According to r2SCAN + spin-orbit coupling, trigonal Bi1 Rb2 Sb1 Sn2 (space group P3m1, #156) has a spin splitting ΔE$_{VB}$ of 110 meV, a spin splitting Δ$_{CB}$ of 76 meV and a k-linear conduction-band spin-splitting coefficient of 1.5 eV Å.
According to r²SCAN, iridium-193 Mössbauer spectra of hexagonal In3 Ir1 La3 Sn2 (space group P-62m, #189) has an Ir isomer shift relative to Ir metal of 0.22 mm/s.